Formula & Theory & Result \\
\hline
P2$_1$2$_1$2 Pd$_7$Se$_4$ (100) on a F$\bar{4}$3m ZnS (100) substrate & r2SCAN+rVV10 & shortest film–substrate distance 2.40 Å; dipole-induced potential shift at the interface 0.0233 eV \\
P$\bar{6}$2m Pt$_2$Ge (10$\bar{1}$1) on a Pnma Sb$_2$Se$_3$ (100) substrate & r2SCAN+rVV10 & shortest film–substrate distance 2.43 Å; dipole-induced potential shift at the interface 0.37 eV \\
C2/m Pt$_3$Si (11$\bar{1}$) on a R$\bar{3}$ MgPSe$_3$ (0001) substrate & r2SCAN+rVV10 & shortest film–substrate distance 2.30 Å; dipole-induced potential shift at the interface 0.20 eV \\
Pnma Ni$_2$Si (101) on a Pn$\bar{3}$m Ag$_2$O (110) substrate & r2SCAN+rVV10 & shortest film–substrate distance 1.64 Å; dipole-induced potential shift at the interface 0.488 eV \\
C2/m SrBi2O4(100) on Fd-3m C(110) & r2SCAN+rVV10 & shortest film–substrate distance 1.42 Å \\
Pm-3m ScPt(110) on F-43m GaP(110) & r2SCAN+rVV10 & shortest film–substrate distance 2.46 Å; dipole-induced potential shift at the interface -0.89 eV \\
P3121 GeO2(10-11) on Ia-3 Lu2O3(100) & r2SCAN+rVV10 & shortest film–substrate distance 1.71 Å \\
C2/c PaCl$_5$ (110) on a Fd$\bar{3}$m Si (111) substrate & r2SCAN+rVV10 & shortest film–substrate distance 2.20 Å \\
Im-3m Mo(110) on I222 Ag2BaSnSe4(100) & r2SCAN+rVV10 & shortest film–substrate distance 2.55 Å; dipole-induced potential shift at the interface -0.344 eV \\
Fm-3m Rh(110) on Ia-3 Lu2O3(110) & r2SCAN+rVV10 & shortest film–substrate distance 2.03 Å; dipole-induced potential shift at the interface 2.14 eV \\
Fm$\bar{3}$m Pt (111) on a P6$_3$/mmc InGaO$_3$ (0001) substrate & r2SCAN+rVV10 & shortest film–substrate distance 2.01 Å; dipole-induced potential shift at the interface -0.586 eV \\
Cmc2$_1$ ZrGeTe$_4$ (010) on a Fd$\bar{3}$m Si (100) substrate, fit 2 & r2SCAN+rVV10 & shortest film–substrate distance 2.53 Å \\
Pm$\bar{3}$m YPd$_3$ (100) on a R3m InSe (0001) substrate & r2SCAN+rVV10 & shortest film–substrate distance 2.45 Å; dipole-induced potential shift at the interface -1.41 eV \\
Fm-3m NiSi2(111) on P21/c NdPO4(010) & r2SCAN+rVV10 & shortest film–substrate distance 1.79 Å; dipole-induced potential shift at the interface 0.66 eV \\
Fm$\bar{3}$m Al (110) on a R3m BaTiO$_3$ (11$\bar{2}$0) substrate & r2SCAN+rVV10 & shortest film–substrate distance 1.75 Å; dipole-induced potential shift at the interface 0.679 eV \\
P6$_3$/mmc Ru (0001) on a F$\bar{4}$3m AlAs (111)A substrate & r2SCAN+rVV10 & shortest film–substrate distance 2.52 Å; dipole-induced potential shift at the interface 1.53 eV \\